First-principles data

Formula	Space group	System	Functional	Remark	Result
tetragonal LuMn2Ge2	I4/mmm, tetragonal	-	r2SCAN	-	cell volume per atom 18 Å³/atom
KNbSe2	P21/m	-	r²SCAN+rVV10	-	calculated density 5.24 g cm⁻³; energy relative to the most stable decomposition products 44 meV/atom; cohesion energy 4.44 eV atom⁻¹; density of states at the Fermi energy 0.27 per eV per atom
rhombohedral Ca3NiMnO6	R-3c, rhombohedral	-	r²SCAN+U	-	298 K rms displacement ⟨u_c²⟩^(1/2) of oxygen atoms 0.074 Å; root mean square atomic displacement (O, ⊥ c, 298 K) 0.079 Å
ZnGa4	P4/mmm	-	r2SCAN	-	calculated density 6.18 g cm⁻³
rhombohedral Ca4CdPb2	R-3m, rhombohedral	-	r2SCAN	-	enthalpy of formation -0.6 eV atom⁻¹
tetragonal Co2IrPd	P4/mmm, tetragonal	-	r2SCAN	-	reflectivity (450 nm) 63 %; reflectivity (550 nm) 68 %; reflectivity (633 nm) 68 %; reflectivity (650 nm) 69 %
rhombohedral CdAl4As4Se	R3m, rhombohedral	Sm substitutional on Cd (Sm(Cd))	r²SCAN with HSE06 band edges	further charges may be stable	E_ZPL (hole capture, initial charge -1) 2.01 eV; relaxation energy for hole capture in charge state -1 0.39 eV; ⟨ħω⟩ (h⁺ capture, initial q = -1) 21 meV; Huang–Rhys factor S (lower bound, hole capture, q = -1) 18.7; classical activation energy for non-radiative capture of a hole by the defect with charge -1 1.67 eV; emission peak energy for radiative hole capture in charge state -1 1.62 eV
C4H9NO4Se	Pc	-	r²SCAN+D4	-	calculated smallest direct gap 4.354 eV
rhombohedral TaWRu4In2	R-3m, rhombohedral	2/2 SL	r2SCAN	-	D(E) averaged from about 0.4 eV below to about 0.4 eV above EF 0.807 states/eV per atom
YCrF7	P21/c	-	r²SCAN+U	-	electron effective mass along [100] 13 m0; electron effective mass along the b axis 28 m0
monoclinic Na2PbUTe4	P2/m, monoclinic	-	r²SCAN+rVV10 shifted to the HSE06 gap	-	calculated E_onset − Eg 0.46 eV; lowest photon energy with direct absorption coefficient α_dir ≥ 10 μm⁻¹ 2.12 eV; direct optical absorption coefficient α at λ = 589 nm 8.9 per μm; ideal solar conversion efficiency of a 0.5 micron thick PV cell without phonon-assisted absorption 20.3 %
Mg2Ir2In	P4/mbm	-	r2SCAN	-	plasma frequency ωp 4.02 eV; √⟨v_F²⟩ 8.16 ×10⁵ m/s; product of resistivity and mean free path 27.1 ×10⁻¹⁶ Ω m²; lowest free-carrier plasma energy 2.55 eV; ωp,max 5.96 eV; resistivity × MFP along the best axis 13.0 ×10⁻¹⁶ Ω m²
orthorhombic LiNiPa2S5	Cmc21, orthorhombic	-	r2SCAN	-	net magnetic moment μ 0.1 μB/atom
orthorhombic LiAg3O2	Ibam, orthorhombic	-	r²SCAN + spin-orbit coupling	The undoped crystal's own electrons and holes change the coefficient by 10 μV/K or more up to 10¹⁸ per cm³ at 900 K, and the second set's often at heavier doping and lower temperature too. Those values hang on the gap, and on giving electrons and holes the same relaxation time. r2SCAN usually makes a gap too narrow. HSE06 gives these bands a gap of 1.83 eV	intrinsic Seebeck coefficient at 600 K with DOS scattering -38 μV K⁻¹; intrinsic Seebeck coefficient at 900 K with DOS scattering -266 μV K⁻¹
orthorhombic Sr2HfSe4	Pbam, orthorhombic	-	r²SCAN+rVV10	-	energy spacing of the two uppermost valence bands 0.31 eV
monoclinic Ba2AuZn2	C2/m, monoclinic	-	r2SCAN	-	imaginary part of the interband dielectric function at 3 eV 4.9; imaginary part of the interband dielectric function at 5 eV 4.1
Ti2GeO6	Ibam	electrons	HSE06 + spin-orbit coupling	-	S at carrier concentration 1e+18 cm⁻³ and T = 300 K -615 μV K⁻¹; S at carrier concentration 1e+19 cm⁻³ and T = 300 K -418 μV K⁻¹; S at carrier concentration 1e+20 cm⁻³ and T = 300 K -229 μV K⁻¹; S at carrier concentration 1e+21 cm⁻³ and T = 300 K -105 μV K⁻¹
orthorhombic V6Fe5Co	Immm, orthorhombic	-	r2SCAN	-	volume dependence of the magnetic moment, ∂ln m/∂ln V 2.81; bulk modulus −V(∂P/∂V) 132 GPa
rhombohedral RbYS2	R-3m, rhombohedral	Rb-on-Y antisite (Rb(Y))	r²SCAN+rVV10 with HSE06 band edges	further charges may be stable	FWHM at room temperature of the luminescence from electron capture by a centre of charge -1 0.41 eV
Rb2Y2PaSe6	C2/m	-	r²SCAN+rVV10	-	electron effective mass along [100] 1.8 m0; electron effective mass along the b axis 2.0 m0; effective mass of electrons along the ab-plane normal 3.0 m0
cubic CaSnF6	Fm-3m, cubic	-	r2SCAN	-	energy above the convex hull 0.0 meV/atom; cohesion energy 4.65 eV atom⁻¹; calculated density 3.03 g cm⁻³; formation energy with SOC -3.315 eV atom⁻¹
rhombohedral TiTa2VC3	R3m, rhombohedral	-	PET-OMat-S (machine-learned potential)	-	enthalpy of formation -0.6 eV atom⁻¹
orthorhombic CrCo2Ni6	Fmmm, orthorhombic	-	r2SCAN	-	cell volume per atom 11 Å³/atom
monoclinic alumina(100) on a tetragonal zinc cyanamide (100) substrate	-	-	r²SCAN+rVV10	-	work of interfacial separation 0.557 J/m²; shortest interatomic distance across the interface 2.03 Å; interface dipole -0.367 eV